Simulation summary

Compound; Symmetry; Method; Refractive index; Birefringence; experiment
cubic Bi1 Co1 Zr1; F-43m, No. 216; r2SCAN, of the electrons alone; 4.318; 0.000; -
orthorhombic aluminum oxide hydroxide; Pmn2_1, No. 31; r2SCAN, of the electrons alone, at long wavelengths; 1.735; 0.065; "AlO(OH) (boehmite, Cmcm): refractive index 1.65 (at 589 nm, single listed value); AlO(OH) (diaspore, Pnma): size of the birefringence 0.048 (single crystal, at 589 nm)"
Bi2(IO3)3(IO4); P212121; r2SCAN, of the electrons alone, at long wavelengths; 2.122; 0.197; -
scheelite-type calcium tungsten oxide; -; r2SCAN, of the electrons alone, at long wavelengths; 1.899; 0.011; refractive index 1.92 (scheelite, at 589 nm, mean index), size of the birefringence 0.016 (scheelite, single crystal, at 589 nm)
LiTbMo2O8; I-4; r2SCAN, of the electrons alone, at long wavelengths; 2.019; 0.010; -
cubic Cs2 F6 Ga1 Li1; Fm-3m, No. 225; r2SCAN, of the electrons alone, at long wavelengths; 1.527; 0.000; -
cubic Ge23 Si4; Fd-3m, No. 227; r2SCAN, of the electrons alone, at long wavelengths; 3.920; 0.000; -
α-quartz SiO2; P3221; r2SCAN, of the electrons alone, at long wavelengths; 1.543; 0.009; refractive index 1.553 (quartz, at 589.3 nm, 293 K), size of the birefringence 0.009 (quartz, amethyst quartz)
Rb2HfF6; P-3m1; HSE06, of the electrons alone, at long wavelengths; 1.422; 0.014; -
LuTaO4; P21; r2SCAN, of the electrons alone, at long wavelengths; 2.204; 0.122; -
monoclinic As1 Os1 Te1; P2_1/c, No. 14; r2SCAN, of the electrons alone, at long wavelengths; 4.026; 0.387; -
rhombohedral As1 Ga1 Ge1 Si1; R3m, No. 160; r2SCAN, of the electrons alone; 3.542; 0.096; -